First-principles data

1. MgCdHgSe3 (space group Cm, no. 8): r2SCAN lowest zone-centre optic mode frequency (negative when imaginary) 29.18 1/cm, coefficient of linear expansion at room temperature averaged over the three principal axes 3.572 10⁻⁶/K, mean Gruneisen parameter ⟨γ⟩ (300 K) 0.387, isobaric heat capacity at room temperature 142.80 J/(mol K), entropy S at T = 298.15 K 253.50 J/(mol K)
2. Mg3S2Se (space group Immm, no. 71): PET-OMAD-S (machine-learned potential) lowest zone-centre optic mode frequency (negative when imaginary) 116.1 1/cm, coefficient of linear expansion at room temperature averaged over the three principal axes 13.91 10⁻⁶/K, mean Gruneisen parameter ⟨γ⟩ (300 K) 1.460, isobaric heat capacity at room temperature 140.40 J/(mol K), entropy S at T = 298.15 K 172.56 J/(mol K)